Calculated properties

| formula | symmetry | system | method | result |
|---|---|---|---|---|
| orthorhombic PtSi | Pnma | Ga substituting for Si, 12.5% Ga | optB88-vdW | electronic DOS in a window of about ±0.4 eV centered on the Fermi energy 0.218 states/eV per atom |
| ClI2O3S | C2/m | - | r2SCAN | optical dielectric constant calculated with r2SCAN 4.65 |